## Zr₃GeO₈ (space group I4̄2m, No. 121)
DFT-r2SCAN results
B/G: 3.41
compressional wave velocity: 7.14 km s⁻¹
transverse elastic wave velocity vt: 3.28 km s⁻¹
average sound velocity: 3.69 km s⁻¹
Debye temperature θD: 495 K
minimum lattice thermal conductivity: 1.5 W/mK

## ScTiO₃ (space group R3̄, No. 148)
r2SCAN+U results
B/G: 3.37
compressional wave velocity: 8.07 km s⁻¹
transverse elastic wave velocity vt: 3.72 km s⁻¹
average sound velocity: 4.19 km s⁻¹
Debye temperature θD: 558 K
minimum lattice thermal conductivity: 1.7 W/mK

## LaIr₄In₆ (space group I4̄2m, No. 121)
DFT-r2SCAN results
remark: metallic, and in good metals electrons carry most of the heat
B/G: 3.26
compressional wave velocity: 3.94 km s⁻¹
transverse elastic wave velocity vt: 1.84 km s⁻¹
average sound velocity: 2.07 km s⁻¹
Debye temperature θD: 220 K
minimum lattice thermal conductivity: 0.54 W/mK

## La₂Ni₂ZnGa₃ (space group Cmmm, No. 65)
DFT-r2SCAN results
remark: metallic, and in good metals electrons carry most of the heat
B/G: 2.22
compressional wave velocity: 4.47 km s⁻¹
transverse elastic wave velocity vt: 2.37 km s⁻¹
average sound velocity: 2.65 km s⁻¹
Debye temperature θD: 293 K
minimum lattice thermal conductivity: 0.70 W/mK